First-principles data

Calculations on RuInI6 (C2) with LDA yield a magnetic moment of 0.92 μB/formula unit.

Calculations on Sr2RuCu3Ge4 (P-4m2) with r2SCAN yield a magnetic moment of 0.00 μB/formula unit.

Calculations on Li₂CaBeN₂ (R3̄m) with r2SCAN yield a magnetic moment of 0.00 μB/formula unit.

With r2SCAN+rVV10, we obtain for EuRe₂O₈ (P3̄m1) a magnetic moment of 7.00 μB/formula unit.

Calculations on Li2CaO2 (P-3m1) with r2SCAN+rVV10 yield a magnetic moment of 0.00 μB/formula unit.

With PBEsol, we obtain for HfRh₃B (Pm3̄m) a magnetic moment of 0.00 μB/formula unit.

Calculations on Cd₃Be₂O₅ (I4/mmm) with r2SCAN yield a magnetic moment of 0.00 μB/formula unit.

With r2SCAN+rVV10, we obtain for BiCdO₂I (P4/nmm) a magnetic moment of 0.00 μB/formula unit.

Calculations on Pt₃Ni₃Al₂ (Pmmm) with PBE yield a magnetic moment of 1.32 μB/formula unit.

With r2SCAN+rVV10, we obtain for Sr₂ZrRuO₆ (P4/mmm) (remark: not the ground state; doubtful) a magnetic moment of 2.05 μB/formula unit.

With PBEsol+SOC, we obtain for PrPd2Si2 (I4/mmm) (remark: not the ground state) a magnetic moment of 2.01 μB/formula unit.

With optB86b-vdW, we obtain for Mn₂GaAl (P4/mmm) (remark: other calculations of this phase find no net moment) a magnetic moment of 3.66 μB/formula unit.

Calculations on Li₂Si₅O₁₁ (P2₁/c) with r2SCAN+rVV10 yield a magnetic moment of 0.00 μB/formula unit.

Calculations on Fe₂NiB (I4̄) with r2SCAN yield a magnetic moment of 5.55 μB/formula unit.

With WC+U, we obtain for β-Mn₂V₂O₇ (C2/m) a magnetic moment of 10.00 μB/formula unit.

With SCAN, we obtain for Sc₂Al₂S₂F₇ (I4/mmm) a magnetic moment of 0.00 μB/formula unit.